Q: What does DFT (r2SCAN) give for TaCoIr₂ (space group #123)?
A: The unsigned quadrupole coupling constant (QCC) of Co is 32.6 MHz and the highest-frequency Co NQR line is 6.98 MHz.